ErPaN2Se (I4mm) | r2SCAN meta-GGA | field gradient Vzz (Se) -3.60 ×10²¹ V/m² | field gradient's asymmetry (Se) 0.00
orthorhombic AgBiPtTe₃ (Pnma) | HSE06 hybrid DFT | theoretical band gap with spin-orbit coupling 0.00 eV
monoclinic Ta₃Nb₆Mo (P2₁/m) | r2SCAN meta-GGA | electrons per atom (filled shells, Ta 5d) 3.9 | band centre from the Fermi level (filled shells, Ta 5d) -1.69 eV | electrons per atom (filled shells, Nb 4d) 4.3 | band centre from the Fermi level (filled shells, Nb 4d) -1.76 eV | electrons per atom (filled shells, Mo 4d) 5.3 | band centre from the Fermi level (filled shells, Mo 4d) -1.90 eV
monoclinic Li₄Ca₃Si₂N₆ (C2/m) | r2SCAN meta-GGA | strongest Raman line 583 cm-1 | strongest Raman line percent of area 20 | strongest Raman line efficiency 52 ×10⁻⁹ per cm per sr | total Raman efficiency 260 ×10⁻⁹ per cm per sr | mean electronic permittivity 4.61
monoclinic AsSe₂ (C2), electrons in the conduction band | HSE06+SOC | Seebeck coefficient at 900 K (doping 1e+18 per cm³) -704 μV/K | Seebeck coefficient at 900 K (doping 1e+19 per cm³) -506 μV/K | Seebeck coefficient at 900 K (doping 1e+20 per cm³) -310 μV/K | Seebeck coefficient at 900 K (doping 1e+21 per cm³) -129 μV/K
monoclinic YCuF₅ (C2/c), at a temperature of 300 K | r2SCAN meta-GGA | cubic forces at classical thermal displacements percent of harmonic 20 | four phonon percent of heat carrying phonons scattering 24 | tunnelling percent of conductivity 25
monoclinic Hg₂SnS (P2₁/m) | HSE06 hybrid DFT | theoretical band gap 0.00 eV
trigonal Fe₂Co₂PtNi (P-3m1), (11-20) facet, 8.1 Å thick film | DFT (PBEsol) | density of states within about 0.2 eV of the Fermi level 0.805 states/eV per atom | spin polarisation near the Fermi level -42.11 % | largest spin moment on one atom 2.887 μB